First-principles data

When CaPd2PGe (I4mm) is calculated with MACE-MPA-0 (machine-learned potential) (remark: without LO-TO splitting), the highest Γ-point phonon frequency is 262 cm⁻¹. We ran SevenNet-l3i5 (machine-learned potential) on CoRu5Sn6 (C2/m) (remark: without LO-TO splitting) and found that its highest Γ-point phonon frequency is 234 cm⁻¹. We ran r2SCAN+U on cubic perovskite KUO3 (remark: without LO-TO splitting) and found that its highest Γ-point phonon frequency is 442 cm⁻¹. When intermetallic MgPt6Ag (Fm-3m) is calculated with PBEsol (remark: without LO-TO splitting), the highest Γ-point phonon frequency is 275 cm⁻¹.